cubic Ca4MgAu (F-43m) by r²SCAN => per-axis rms displacement of Ca atoms from equilibrium at 298 K 0.150 angstrom, per-axis rms displacement of Mg atoms from equilibrium at 298 K 0.144 angstrom, per-axis rms displacement of Au atoms from equilibrium at 298 K 0.163 angstrom
TmPd2Si2 (I4/mmm) by r²SCAN => per-axis rms displacement of Tm atoms from equilibrium at 298 K 0.081 angstrom, per-axis rms displacement of Pd atoms from equilibrium at 298 K 0.079 angstrom, per-axis rms displacement of Si atoms from equilibrium at 298 K 0.076 angstrom
monoclinic FeGe by r²SCAN => per-axis rms displacement of Fe atoms from equilibrium at 298 K 0.075 angstrom, per-axis rms displacement of Ge atoms from equilibrium at 298 K 0.084 angstrom
monoclinic Ca2PtGaO6 (P21/c) by r²SCAN => per-axis rms displacement of Ca atoms from equilibrium at 298 K 0.080 angstrom, per-axis rms displacement of Pt atoms from equilibrium at 298 K 0.051 angstrom, per-axis rms displacement of Ga atoms from equilibrium at 298 K 0.063 angstrom, per-axis rms displacement of O atoms from equilibrium at 298 K 0.079 angstrom
monoclinic AgBi2S3Cl (P21/m) by r²SCAN => per-axis rms displacement of Ag atoms from equilibrium at 298 K 0.182 angstrom, per-axis rms displacement of Bi atoms from equilibrium at 298 K 0.128 angstrom, per-axis rms displacement of S atoms from equilibrium at 298 K 0.116 angstrom, per-axis rms displacement of Cl atoms from equilibrium at 298 K 0.134 angstrom
tetragonal KPb2Br5 (I4/mcm) by r²SCAN+rVV10 => per-axis rms displacement of K atoms from equilibrium at 298 K 0.187 angstrom, per-axis rms displacement of Pb atoms from equilibrium at 298 K 0.152 angstrom, per-axis rms displacement of Br atoms from equilibrium at 298 K 0.150 angstrom
tetragonal Cu2CdGeTe4 (I-42m) by r²SCAN+rVV10 => per-axis rms displacement of Cu atoms from equilibrium at 298 K 0.135 angstrom, per-axis rms displacement of Cd atoms from equilibrium at 298 K 0.136 angstrom, per-axis rms displacement of Ge atoms from equilibrium at 298 K 0.104 angstrom, per-axis rms displacement of Te atoms from equilibrium at 298 K 0.110 angstrom
InGa2N3 (Cc) by r²SCAN => per-axis rms displacement of In atoms from equilibrium at 298 K 0.066 angstrom, per-axis rms displacement of Ga atoms from equilibrium at 298 K 0.062 angstrom, per-axis rms displacement of N atoms from equilibrium at 298 K 0.067 angstrom
monoclinic Co3(C2O4)(SeO3)2 (C2/m) by r²SCAN+U => per-axis rms displacement of Co atoms from equilibrium at 298 K 0.090 angstrom, per-axis rms displacement of C atoms from equilibrium at 298 K 0.093 angstrom, per-axis rms displacement of Se atoms from equilibrium at 298 K 0.087 angstrom, per-axis rms displacement of O atoms from equilibrium at 298 K 0.106 angstrom
rhombohedral CuIn4SnS8 (R3m) by r²SCAN => per-axis rms displacement of Cu atoms from equilibrium at 298 K 0.137 angstrom, per-axis rms displacement of In atoms from equilibrium at 298 K 0.107 angstrom, per-axis rms displacement of Sn atoms from equilibrium at 298 K 0.107 angstrom, per-axis rms displacement of S atoms from equilibrium at 298 K 0.102 angstrom
rhombohedral CsBe2(BO3)F2 (R32) by r²SCAN => per-axis rms displacement of Cs atoms from equilibrium at 298 K 0.153 angstrom, per-axis rms displacement of Be atoms from equilibrium at 298 K 0.096 angstrom, per-axis rms displacement of B atoms from equilibrium at 298 K 0.088 angstrom, per-axis rms displacement of O atoms from equilibrium at 298 K 0.107 angstrom, per-axis rms displacement of F atoms from equilibrium at 298 K 0.148 angstrom
hexagonal InS (P63/mmc) by r²SCAN+rVV10 => per-axis rms displacement of In atoms from equilibrium at 298 K 0.117 angstrom, per-axis rms displacement of S atoms from equilibrium at 298 K 0.114 angstrom